Simulation summary

compound  space group  functional  remark  result
Hf2Au3Ag  P4mm, tetragonal  PET-OMat-S (machine-learned potential)  -  conventional cell volume (Z = 1) 112.1 Å³
MgBeC2N4  C222  r²SCAN  -  conventional cell volume 184.9 Å³; number of atoms in the cell 16
PAt3O4  P4/n  r²SCAN+rVV10  -  conventional cell volume 379.8 Å³; number of atoms in the cell 16; volume per atom 23.74 Å³
BaNiPb3  I4mm, tetragonal  PBEsol  -  conventional cell volume 272.7 Å³; number of atoms in the cell 10; volume per atom 27.27 Å³
NiV2S4  C2/m, monoclinic  r²SCAN  -  conventional cell volume 225.0 Å³; number of formula units Z 2
SrNbNO2  Ima2, orthorhombic  vdW-DF  -  conventional cell volume (20 atoms) 284.2 Å³; volume per atom 14.21 Å³
MoMn2GeC  Cmcm, orthorhombic  r²SCAN  -  conventional cell volume (Z = 4) 251.8 Å³; volume per atom 12.59 Å³
W7Ge3  P4/nmm, tetragonal  r²SCAN  -  conventional cell volume (20 atoms) 309.8 Å³
Cd3Zn2SeTe4  F222, orthorhombic  PBE  doubtful: it relaxed to a cell whose proportions differ from the given one's by over 8%  conventional cell volume 1287 Å³; number of formula units Z 4
LiAuI4  P21/c  PBE  -  conventional cell volume 441.4 Å³; number of atoms in the cell 12; volume per atom 36.78 Å³
TlAg2CrCl8  P2/m  r²SCAN+U+rVV10  -  conventional cell volume (12 atoms) 282.1 Å³
Cd4SnTe5  R-3m, rhombohedral  r²SCAN  -  conventional cell volume (hexagonal axes, Z = 3) 864.8 Å³